r2SCAN meta-GGA gives AgAcPH in P4/nmm, tetragonal a unit cell volume of 152.8 Å³ and a number of atoms in the cell of 8.
r2SCAN meta-GGA predicts that ordered In0.5Ga0.5P in Pna2_1, orthorhombic has a unit cell volume of 365.3 Å³, a number of atoms in the cell of 16 and a volume per atom of 22.83 Å³.
r2SCAN meta-GGA gives B5O3N3 in P-62m, hexagonal a conventional cell volume of 105.5 Å³, a number of atoms in the cell of 11 and a volume per atom of 9.590 Å³.
r²SCAN+rVV10 predicts that cubic tripotassium bismuthide has a unit cell volume of 620.2 Å³ and a number of atoms in the cell of 16.